At the PET-MAD-S 1.6 (machine-learned potential) level, palmierite-type Ba₃V₂O₈ shows a cell volume V (hexagonal axes) of 618.1 Å³, a number of formula units Z of 3 and a volume per atom of 15.85 Å³.
At the r²SCAN+rVV10 level, HgZnSe2 [P-4m2] shows a cell volume V of 102.0 Å³ and a number of formula units Z of 1.
At the DFT-HSE06 level, Ru₃Cu [Pmmm] shows a cell volume V of 51.67 Å³ and a number of formula units Z of 1.
According to DFT-r2SCAN, Fe₂IrBe [P4/nmm] has a cell volume V (Z = 2) of 92.88 Å³.
At the MS0 level, Ca₂Zn₂SiGe [P6̄m2] shows a cell volume V of 128.5 Å³, a number of atoms in the cell of 6 and a volume per atom of 21.42 Å³.
At the HSE06+D3(BJ) level, C₉H₃BCl₄F₂N₂ [P1̄] shows a cell volume V of 584.9 Å³, a number of formula units Z of 2 and a volume per atom of 13.93 Å³.
At the PBE+U level, SrCoF₅ [C2/c] shows a cell volume V of 455.8 Å³ and a number of formula units Z of 4.
According to DFT-r2SCAN, KC₃O₅N₄H [P1̄] has a cell volume V (28 atoms) of 346.1 Å³ and a volume per atom of 12.36 Å³.